Simulation summary

Y₂Rh₃ZnSi₄ (space group P4̄m2) was studied in DFT (r2SCAN), where its theoretical electronic band gap equals 0.0 eV. Within hybrid DFT (HSE06), Tl₃La₂NdSe₆ (space group C2/m) (remark: 4f levels left out) is found to have a theoretical electronic band gap of 1.9 eV. InAlN₂ (space group R3m) (-1.6% isotropic strain within the (101̄0) plane) was studied in evGW0@r2SCAN, where its theoretical electronic band gap equals 2.0 eV. In experiments on Al0.5In0.5N (alloy, wurtzite, P63mc), the optical gap is 2.56 eV (film, sputtered on sapphire, degenerate n-type 10^20-10^21 cm-3, Burstein-Moss shifted). Within hybrid DFT (HSE06), Y₃MoO₆ (space group R3̄) (remark: doubtful: the run may have ended in a false, metastable or unconverged electronic or spin state) is found to have a theoretical electronic band gap of 1.0 eV.